First-principles data

[r2SCAN+rVV10] vertical WSeS/WSeTe heterostructure of monolayers: adhesion energy = 17.94 meV Å⁻², d_int = 3.67 angstrom, interfacial dipole shift = 0.117 eV